{"compound": "YSc2InN4", "space_group": "P2/m", "method": "r²SCAN", "unit cell volume [Å³]": 100.7, "number of formula units Z": 1, "volume per atom [Å³]": 12.58}
{"compound": "CuHg2AlSe4", "space_group": "I-4", "method": "DFT-LDA", "unit cell volume [Å³]": 387.0, "number of atoms in the cell": 16}
{"compound": "Be3N2", "space_group": "P63/mmc", "method": "HSE", "unit cell volume [Å³]": 67.19, "number of atoms in the cell": 10}
{"compound": "Hf2ZrCN2", "space_group": "I4mm", "method": "r²SCAN", "cell volume (12 atoms) [Å³]": 144.7}
{"compound": "kesterite copper cadmium germanium selenide", "method": "r²SCAN", "conventional cell volume (16 atoms) [Å³]": 370.8}
{"compound": "Li4Be3O5", "space_group": "Imm2", "method": "r²SCAN", "cell volume V [Å³]": 177.1, "number of atoms in the cell": 24}
{"compound": "K2LiUBr6", "space_group": "Fm-3m", "method": "r²SCAN+U", "volume of the unit cell [Å³]": 1385, "number of atoms in the cell": 40}
{"compound": "PbZn4S3Se2", "space_group": "C2/m", "method": "PET-OMAD-S (machine-learned potential)", "conventional cell volume (20 atoms) [Å³]": 382.1}
{"compound": "Li4Co3CrO8", "space_group": "R-3m", "method": "r²SCAN+U", "unit cell volume (hexagonal axes) [Å³]": 390.7, "number of atoms in the cell": 48}
{"compound": "WRh5", "space_group": "P-62m", "method": "HSE", "conventional cell volume [Å³]": 82.32, "number of formula units Z": 1}
{"compound": "MgCd3O4", "space_group": "P-43m", "method": "MACE-MPA-0 (machine-learned potential)", "unit-cell volume [Å³]": 125.2, "number of formula units Z": 1}
{"compound": "Cu2SiS3", "space_group": "P31", "method": "r²SCAN", "volume of the unit cell [Å³]": 313.4, "number of atoms in the cell": 18}
{"compound": "PtIn2GeO6", "space_group": "R3", "method": "HSE", "cell volume (hexagonal axes) [Å³]": 354.9, "number of formula units Z": 3, "volume per atom [Å³]": 11.83}
{"compound": "antifluorite dipotassium sulfide", "method": "PET-OMat-S (machine-learned potential)", "volume of the unit cell [Å³]": 416.8, "number of atoms in the cell": 12}
{"compound": "L21 NbRu2Ga", "method": "r²SCAN", "volume of the conventional unit cell [Å³]": 233.4, "number of formula units Z": 4, "volume per atom [Å³]": 14.59}
{"compound": "Na4OsO5", "space_group": "I4/m", "method": "r²SCAN", "unit-cell volume [Å³]": 237.6, "number of formula units Z": 2}
{"compound": "Zn3Si", "space_group": "P6_3/mmc", "method": "HSE12s", "cell volume (Z = 2) [Å³]": 127.3}
{"compound": "MgZn2O3", "space_group": "I-4m2", "method": "GGA-PBEsol", "volume of the unit cell (12 atoms) [Å³]": 141.7}
{"compound": "AlBNP", "space_group": "P3m1", "method": "vdW-DF-cx", "volume of the unit cell (Z = 1) [Å³]": 46.62}
{"compound": "Ag2NiCrF7", "space_group": "Imma", "method": "PBE+U", "conventional cell volume (44 atoms) [Å³]": 605.9}
{"compound": "Ga3Al2BAs6", "space_group": "P3m1", "method": "MS2", "volume of the unit cell (12 atoms) [Å³]": 257.2}
{"compound": "TiAl5", "space_group": "R-3c", "method": "MS1", "conventional cell volume (hexagonal axes) [Å³]": 585.5, "number of formula units Z": 6}
{"compound": "PdNiSn", "space_group": "P4/nmm", "method": "DFT-LDA", "unit cell volume (6 atoms) [Å³]": 91.32}
{"compound": "TlSrBr2Cl", "space_group": "Cmcm", "method": "r²SCAN+rVV10", "cell volume V [Å³]": 662.0, "number of formula units Z": 4}